First-principles data

r2SCAN+U gives TiV3O8 in Cc a conduction-band effective mass of 3.80 m0. r²SCAN predicts that a B interstitial defect in a-AlN (atomic ratio Al:N = 50:50) (⟨…⟩ over sites) (remark: the same calculation in HSE06 failed its lab check in oxides; a learned potential made the glass) has an ε(2+/3+) − Ev of 1.42 eV, an ε(+/2+) − Ev of 1.16 eV and an ε(+/3+) − Ev of 1.29 eV. r²SCAN predicts that LaAg2Al2 in I4/mmm has a V/N of 21.5 Å³ per atom. HSE06 gives YBiO2S in P3m1 a calculated energy gap of 3.32 eV. r2SCAN+U predicts that Sr2MnTaO6 in C2/m has a minimum Mn–O interatomic distance of 1.91 Å, a minimum Ta–O interatomic distance of 1.92 Å and a minimum Sr–O interatomic distance of 2.52 Å. r2SCAN+rVV10 with HSE06 band edges predicts that a H interstitial defect in SrCa2P2 in P-3m1 (optimal growth conditions for forming the defect) (remark: further charges may be stable) has a defect formation energy of the +1 charge state for EF at the valence band edge of -0.05 eV and a defect formation energy of the -1 charge state for EF at the valence band edge of 2.38 eV. HSE06 predicts that TiAgIn in P6_3/mmc has a V/N of 18.6 Å³ per atom. r²SCAN predicts that La2SnSi in P2_1/m has a Sn 5p orbital occupancy per atom of 2.7, a centroid of the occupied Sn 5p PDOS (EF = 0) of -2.36 eV, a Si 3p orbital occupancy per atom of 2.8 and a centroid of the occupied Si 3p PDOS (EF = 0) of -2.35 eV.